First-principles data

r2SCAN gives a (311̄)-oriented surface of monoclinic Ti₂Mo₂C₃ in C2/m, monoclinic a surface energy of 1.99 J/m2. r2SCAN predicts that a (151)-oriented surface of orthorhombic SrAl₃ in Cmcm, orthorhombic has a surface energy of 0.91 J/m2. r²SCAN+rVV10 gives the (10-13) surface of BaLa2GeSe2 in P-3m1 a surface energy of 0.77 J/m2. r2SCAN predicts that a (101)-oriented surface of tetragonal Pt₃Al in I4/mcm, tetragonal (top layer Pt, then PtAl) has a surface energy of 1.85 J/m2. r2SCAN predicts that a (031)-oriented surface of orthorhombic Fe₁₃Pt₃ in Amm2, orthorhombic has a surface energy of 2.39 J/m2. r2SCAN predicts that a (114)-oriented surface of tetragonal ordered Hf₀.₅Zr₀.₅TiSb in I4mm, tetragonal has a surface energy of 1.46 J/m2. r²SCAN+rVV10 gives a (130)-oriented surface of orthorhombic TiSb₂ (titanium diantimonide) in Pnnm, orthorhombic a surface energy of 1.00 J/m2. r2SCAN gives a (001)-oriented surface of monoclinic TiO₂ (titanium dioxide) in C2/m, monoclinic a surface energy of 0.91 J/m2. In the lab, TiO2 (rutile, P42/mnm) shows a mean surface energy of 2.2 J/m² (calorimetry). HSE06 predicts that a (101)-oriented surface of tetragonal RhIn₂ in I4/mcm, tetragonal (4.3 Å slab) (remark: doubtful: it includes the strain energy of another functional's geometry) has a surface energy of 0.92 J/m2. r2SCAN gives a (110)-oriented surface of B2 LaAg (top layer LaAg, then LaAg) a surface energy of 0.81 J/m2. r²SCAN+rVV10 predicts that the (221) surface of LuAlB4 in Cmmm has a surface energy of 2.22 J/m2. r2SCAN gives a (100)-oriented surface of cubic MoAl₁₂ in Im3̄, cubic (top layer 4 Al, then MoAl₄) a surface energy of 1.26 J/m2.